rVV10 run on rock-salt lead telluride (No. 225) finished: bulk modulus B = 41 GPa; vs expt.: bulk modulus = 39 GPa (cubic, 298 K)